First-principles data

r²SCAN+U predicts that monoclinic HfMoO4 (space group #12) has a constant-volume heat capacity at 50 K of 15.6 J/(mol K), a constant-volume heat capacity at 100 K of 44.4 J/(mol K), a constant-volume heat capacity at 200 K of 89.4 J/(mol K), a constant-volume heat capacity at 298 K of 114.0 J/(mol K), a constant-volume heat capacity at 600 K of 138.6 J/(mol K) and a constant-volume heat capacity at 1000 K of 145.2 J/(mol K).